Simulation summary

Formula & Symmetry & Functional & Result \\
\hline
hexagonal Ba2Pd6As3 & P-62m & r²SCAN & ε_2 at 0.5 eV excluding the intraband (Drude) term 40; ε_2 at 0.75 eV excluding the intraband (Drude) term 37; ε_2 at 1 eV excluding the intraband (Drude) term 25; ε_2 at 1.25 eV excluding the intraband (Drude) term 23; ε_2 at 1.5 eV excluding the intraband (Drude) term 20; ε_2 at 2 eV excluding the intraband (Drude) term 16 \\
Heusler ScPd2Pb & - & r²SCAN & computed E_g (with SOC) 0.00 eV \\